Simulation summary

## bilayer WCu2Te4
r2SCAN+rVV10 results
perpendicular interlayer spring constant per unit area (k⊥): 56.1 GPa/nm
interlayer sliding stiffness: 23.1 GPa/nm
interlayer gap between outermost atomic planes: 2.785 Å